According to DFT-r2SCAN, niobium chromium silicide (Nb$_2$Cr$_3$Si) (#166) has a bulk modulus of 238 GPa.
According to DFT-r2SCAN, TbNi2Ge2 (I4/mmm, No. 139) has a bulk modulus of 131 GPa.